{"formula": "YAu2Si2", "sg": "I4/mmm", "xc": "DFT-r2SCAN", "states at the Fermi level [per eV per atom]": 0.23}
{"formula": "Ti6CoTe2", "sg": "P-62m, No. 189", "xc": "DFT-r2SCAN", "states at the Fermi level [per eV per atom]": 0.77}
{"formula": "Ag2TeSe3", "sg": "Cc", "xc": "r²SCAN+rVV10", "states at the Fermi level [per eV per atom]": 0.059}
{"formula": "Ti2Ni2Sn", "sg": "Cmmm, No. 65", "xc": "DFT-r2SCAN", "states at the Fermi level [per eV per atom]": 0.55}